First-principles data

formula & symmetry & functional & result \\
\hline
cubic SiH$_{4}$ & I$\bar{4}$3m, cubic & r²SCAN+D4, harmonic & softest optical mode frequency at the Γ point (r2SCAN, negative for an unstable mode) 242 cm⁻¹; r2SCAN frequency of the highest-lying Γ phonon before the LO-TO correction 2237 cm⁻¹; r2SCAN frequency of the softest cell-doubling mode (imaginary shown as negative) 15 cm⁻¹; highest phonon frequency calculated with r2SCAN 2261 cm⁻¹ \\
rhombohedral Bi$_{5}$Y$_{3}$Se$_{12}$ & R3m, rhombohedral & r²SCAN+rVV10, harmonic & softest optical mode frequency at the Γ point (r2SCAN, negative for an unstable mode) 42 cm⁻¹; r2SCAN frequency of the highest-lying Γ phonon before the LO-TO correction 216 cm⁻¹; r2SCAN frequency of the softest cell-doubling mode (imaginary shown as negative) 17 cm⁻¹; most negative vibrational frequency with the r2SCAN meta-GGA (0 if all frequencies are real) 0 cm⁻¹; highest phonon frequency calculated with r2SCAN 221 cm⁻¹; ⟨ω$_{ph}$⟩ (r2SCAN) 117 cm⁻¹ \\